Computed values

compound, symmetry, theory, remark, result
NiPdCo₂Fe₄, "P4mm, #99", MACE-MPA-0 (machine-learned potential), doubtful: it relaxed to a cell whose proportions differ from the given one's by over 8%, volume of the conventional unit cell (8 atoms) 98.54 Å³; volume per atom 12.32 Å³
Sn₄La₃Ge₂, "C2/m, #12", DFT (r2SCAN), -, volume of the conventional unit cell 503.6 Å³; number of formula units Z 2; volume per atom 27.98 Å³
AgLaO₂, "I4₁/amd, #141", DFT (r2SCAN), -, volume of the conventional unit cell (Z = 4) 267.8 Å³
Tm₂NdRb₃O₆, "C2/m, #12", DFT (r2SCAN), -, volume of the conventional unit cell 412.1 Å³; number of atoms in the cell 24
AlW₂RuN₄, "P3m1, #156", r2SCAN+SOC, -, volume of the conventional unit cell 90.91 Å³; number of formula units Z 1; volume per atom 11.36 Å³
Sc2FeAlO6, C2/m, DFT (PBEsol), -, volume of the conventional unit cell (20 atoms) 202.6 Å³
TaZrK₂N₆, "Fm-3m, #225", MACE-MPA-0 (machine-learned potential), -, volume of the conventional unit cell (40 atoms) 637.7 Å³; volume per atom 15.94 Å³
RuNi₃Na₂O₈, "C2/m, #12", r2SCAN+U, -, volume of the conventional unit cell 324.5 Å³; number of atoms in the cell 28; volume per atom 11.59 Å³
GaInN2, P3m1, PET-OMAD-S (machine-learned potential), -, volume of the conventional unit cell (4 atoms) 53.74 Å³; volume per atom 13.44 Å³
CaTa2Ni4, I4/mmm, DFT (r2SCAN), -, volume of the conventional unit cell (Z = 2) 213.6 Å³; volume per atom 15.26 Å³
Ag2HgSnS2Te2, Fmm2, PET-OMAD-S (machine-learned potential), -, volume of the conventional unit cell (32 atoms) 901.2 Å³
strontium carbonate (SrCO₃), "C2/m, #12", DFT (PBEsol), -, volume of the conventional unit cell 265.4 Å³; number of atoms in the cell 20
V3Co3SnGeSi2, Pm, DFT (PBEsol), -, volume of the conventional unit cell 138.3 Å³; number of atoms in the cell 10
ZrNb2N3, Immm, DFT (PBE), -, volume of the conventional unit cell (12 atoms) 135.0 Å³; volume per atom 11.25 Å³
V₈O₇F₂, "R-3m, #166", r2SCAN+rVV10, -, "volume of the conventional unit cell (hexagonal axes, Z = 3) 513.1 Å³"
MgAgInGa, Cm, DFT (LDA), -, volume of the conventional unit cell (8 atoms) 161.4 Å³
Ru₂WZr₃Si₃, "Amm2, #38", MACE-MPA-0 (machine-learned potential), -, volume of the conventional unit cell (18 atoms) 292.9 Å³
Ga₃CuY₂, "Fmmm, #69", DFT (r2SCAN), -, volume of the conventional unit cell (48 atoms) 951.8 Å³
SnRaO₃, "Pm-3m, #221", r2SCAN+rVV10, -, volume of the conventional unit cell 72.35 Å³; number of atoms in the cell 5; volume per atom 14.47 Å³
Sc6IrGa2, Immm, DFT (r2SCAN), -, volume of the conventional unit cell 734.8 Å³; number of atoms in the cell 36
Ir₂HfY, "P4/mmm, #123", DFT (r2SCAN), -, volume of the conventional unit cell 74.74 Å³; number of formula units Z 1; volume per atom 18.69 Å³
ZrAgAu, Imm2, DFT (r2SCAN), -, volume of the conventional unit cell 112.1 Å³; number of formula units Z 2; volume per atom 18.68 Å³
Co2SnWO7, Cm, DFT (PBEsol), -, volume of the conventional unit cell (22 atoms) 293.1 Å³; volume per atom 13.32 Å³
ZnSiPSb, "Cc, #9", DFT (r2SCAN), -, volume of the conventional unit cell (Z = 4) 364.3 Å³; volume per atom 22.77 Å³